Computed values

With r2SCAN, we obtain for GdLuY2RuBr5 [P42/nnm] a unit-cell volume (Z = 8) of 2370 Å³. With PET-OMat-S+D3(BJ) (machine-learned potential), we obtain for GeSSe [#156] a volume of the conventional unit cell of 126.6 Å³ and a number of atoms in the cell of 6. Calculations on γ-copper(I) iodide [#216] with r2SCAN+rVV10 yield a volume of the unit cell (8 atoms) of 213.9 Å³. With r2SCAN+rVV10, we obtain for Pt4Se3S [P-42m] a volume of the unit cell (8 atoms) of 165.0 Å³. With r2SCAN+D3(BJ), we obtain for Ga2NP [Pmma] (remark: doubtful: the cells may differ in a second way, such as a distortion that only some of them made, so their differences needn't come from the stated change) a volume of the unit cell (Z = 2) of 124.5 Å³. Calculations on Al$_4$PtRh$_2$ [#123] with PBE yield a unit-cell volume of 107.2 Å³ and a number of atoms in the cell of 7. Calculations on Ta$_2$K$_3$PO$_9$ [#164] with r2SCAN+D3(BJ)-ATM yield a volume of the conventional unit cell of 166.8 Å³ and a number of atoms in the cell of 15. With PET-OMAD-S (machine-learned potential), we obtain for SrSnO2 [P21/m] a unit-cell volume (8 atoms) of 160.7 Å³ and a volume per atom of 20.09 Å³. With PBEsol, we obtain for Al4AsBi3 [Pmm2] a volume of the conventional unit cell (8 atoms) of 235.5 Å³. With HSE06, we obtain for IrLaCa$_2$Sr [#123] a unit cell volume (5 atoms) of 186.9 Å³. With PBEsol, we obtain for InK$_4$I$_5$ [#87] a cell volume V of 847.2 Å³ and a number of atoms in the cell of 20. Calculations on BiPd [#194] with r2SCAN yield a cell volume of 90.52 Å³, a number of formula units Z of 2 and a volume per atom of 22.63 Å³.